ZrSiS0.75Se0.25 (P4/nmm), random alloy; r²SCAN; heat of formation: -1.31 eV atom⁻¹
CrCuAu6 (No. 123); r²SCAN; density of states at the Fermi level with spin-orbit coupling: 0.31 per eV per atom
Ca3Ga (No. 11); r²SCAN; NN Ca–Ga separation: 3.05 Å
Cd3WN4 (No. 31); HSE; calculated energy gap: 2.26 eV
Ti3TcZn (No. 107); r²SCAN; magnetic moment per atom: 0.00 μB per atom
GeSi5 (No. 25), gallium dopant on a silicon site (Ga_Si) (site 1 of 7), 1 of 40 replaced; GGA-PBEsol; calculated widest gap in the density of states around EF: 0.251 eV; calculated E_gap (HOMO-LUMO): 0.000 eV
Ta2NiSe7 (No. 12); r2SCAN+rVV10; elastic stiffness constant C46: -8.3 GPa
HgZnS2 (No. 122); r2SCAN shifted to the HSE06 gap; n∞: 2.55; optical dielectric constant: 6.49; n at 589 nm: 2.78; long-wavelength Δn: 0.051; birefringence Δn at 589 nm: 0.086; direct-transition absorption onset at α = 1 × 10⁴ cm⁻¹: 1.68 eV
(113) La2MgSb4 surface (No. 115); r2SCAN+rVV10; γ_surf: 0.84 J/m²
CaLa (P-3m1); r²SCAN; L* value: 83; a*: -2; CIE 1976 b* coordinate: 4; CIELAB chroma C*: 4
Ni3Cd (No. 139), using the Ni3Ga cell parameters; PET-OMat-S (machine-learned potential); Hill shear modulus: 74.65 GPa; E_VRH: 205.4 GPa; second-order elastic constant C11: 332.6 GPa; second-order elastic constant C12: 222.0 GPa; second-order elastic constant C13: 262.3 GPa; second-order elastic constant C33: 324.7 GPa
C10H17NO (P-1); r2SCAN+rVV10; m*_DOS (electrons): 12 m_e; effective density of states in the conduction band at room temperature: 1e+21 per cm³; energy difference between the first and second conduction bands: 0.02 eV; mh*: 5.6 m_e; effective hole mass for density of states calculations: 8.7 m_e; valence band effective density of states Nv at room temperature: 6.5e+20 per cm³
CaPdIrO6 (No. 163); HSE; calculated energy gap: 1.92 eV
double perovskite Sr2MgWO6 (No. 87), manganese dopant on a magnesium site (Mn_Mg), under the most favorable growth conditions for the defect; r2SCAN with HSE06 band edges (remark: further charges may be stable); defect formation energy ΔHD,q (q = +2, EF = EV): -5.67 eV; defect formation energy ΔHD,q (q = +1, EF = EV): -2.96 eV; defect formation energy ΔHD,q (q = 0, EF = EV): 0.02 eV; defect formation energy ΔHD,q (q = -1, EF = EV): 5.37 eV
Ca2RhTaO6 (No. 14), p-type transport; r2SCAN + SOC (remark: The undoped crystal's own electrons and holes change the coefficient by 10 μV/K or more up to 10¹⁸ per cm³ at 900 K, and the second set's often at heavier doping and lower temperature too. Those values hang on the gap, and on giving electrons and holes the same relaxation time. r2SCAN usually makes a gap too narrow. HSE06 gives these bands a gap of 2.93 eV; The holes are so heavy that they may hop rather than move in bands, which the calculation assumes); peak thermoelectric power factor per relaxation time at room temperature: 16 ×10¹⁰ W/(m K² s); peak thermoelectric power factor per relaxation time at 600 K: 24 ×10¹⁰ W/(m K² s); peak thermoelectric power factor per relaxation time at 900 K: 28 ×10¹⁰ W/(m K² s)
interface between Hf0.6Sc0.4O1.8 and GaN; dielectric-dependent PBE0 (remark: a learned potential made the glass); calculated band gap of the dielectric: 6.075 eV
CuCdGaS3 (Cm), electrons; r2SCAN + SOC (remark: The undoped crystal's own electrons and holes change the coefficient by 10 μV/K or more up to 10¹⁸ per cm³ at 900 K, and the second set's often at heavier doping and lower temperature too. Those values hang on the gap, and on giving electrons and holes the same relaxation time. r2SCAN usually makes a gap too narrow. HSE06 gives these bands a gap of 1.42 eV); absolute Seebeck coefficient S(T = 300 K) at doping level N = 1e+18 cm⁻³: -252 μV/K; absolute Seebeck coefficient S(T = 300 K) at doping level N = 1e+19 cm⁻³: -95 μV/K; absolute Seebeck coefficient S(T = 300 K) at doping level N = 1e+20 cm⁻³: -28 μV/K
InTaO3 (No. 12); r²SCAN; calculated lowest direct bandgap: 2.09 eV; calculated Eg^SOC: 2.02 eV
MgZnSe2 (No. 8); r2SCAN and r2SCAN+rVV10 (remark: signs depend on the cell's orientation); electro-optical coefficient r62: 0.64 pm/V; electro-optical coefficient r13: -0.59 pm/V; electro-optical coefficient r51: -0.53 pm/V; electro-optical coefficient r33: -0.48 pm/V
Sr2MgReO6 (I4/m); r²SCAN; volume-normalised absorption cross-section of a small spherical particle in water over 400–700 nm: 0.39 μm²/μm³; volume-normalised absorption cross-section of a small spherical particle in water over 700–1350 nm: 1.1 μm²/μm³
RbAg2AsS4 (I-42m); HSE; calculated energy gap: 1.70 eV
C14H18Br2At2N2 (No. 2), 1.5 GPa; r2SCAN0; calculated min. direct gap: 4.092 eV
ZrSnO4 (No. 7); r²SCAN; average volume per atom: 11.8 Å³/atom
Pt2InF8 (C2/m), +3% biaxial strain in the (010) plane, other dimensions held; HSE; DOS near EF (about ±0.4 eV): 0.167 states/eV per atom